Simulation summary

Ni6UGe6 [#191] by HSE12 => magnetic moment 0.41 μB/atom
FeBa3O5 [#62] by r2SCAN+U => magnetic moment 0.00 μB/atom
VMg3O4 [#65] by DFT-PBEsol (remark: not the ground state) => magnetic moment 0.37 μB/atom
GaIn3Ba2P4 [#156] by r2SCAN+rVV10 => magnetic moment 0.00 μB/atom
VTiTlCl6 [#15] by r2SCAN+U+rVV10 => magnetic moment 0.00 μB/atom
gamma AlTi by HSEsol (remark: in its own antiferromagnetic order) => magnetic moment 0.00 μB/atom
NiSrOS [#129] by DFT-r2SCAN => magnetic moment 0.00 μB/atom
Ir2CoNi, (100) film, about 7 Å thick, with Pt for the outermost Co by DFT-PBEsol => magnetic moment 0.14 μB/atom
Zr4AsTe5 [C2/m] by DFT-r2SCAN => magnetic moment 0.00 μB/atom
PuSc2Cs3S6 [#12] by r2SCAN+rVV10 => magnetic moment 0.00 μB/atom
MnKCl3 [#221], at 4 GPa by DFT-HSE06 => magnetic moment 0.00 μB/atom
theta-Fe3C by DFT-r2SCAN => magnetic moment 1.75 μB/atom [experiment: saturation moment per atom = 1.2 μB (cementite, 291 K, average per Fe atom at 18 C)]